Computed values

Task: estimate the r2SCAN+U and HSE06 result for tetragonal LiFe(SeO3)2 in #122.
Answer: maximum polar LO phonon wavenumber 851 1/cm

Q: What does r2SCAN+U give for trigonal KNiFeF6 in #149?
A: The electron effective mass mn* (density of states) is 21 mₑ, the electron effective density of states (Nc) at room temperature is 2.4e+21 cm^-3, the ΔE to next CB (same spin) is 0.01 eV, the energy separation to the opposite-spin conduction band minimum is 2.02 eV, the hole effective mass mp* is 45 mₑ and the valence-band density-of-states effective mass is 29 mₑ.

Task: estimate the r2SCAN+U result for trigonal LaScNpO6 in #163.
Answer: ⟨q_Bader⟩(La) 2.28 e, ⟨q_Bader⟩(Sc) 2.09 e, ⟨q_Bader⟩(Np) 2.81 e and ⟨q_Bader⟩(O) -1.20 e

Task: estimate the r2SCAN+rVV10 result for SeO2 in R-3.
Answer: total magnetic moment per atom 0.00 Bohr magnetons per atom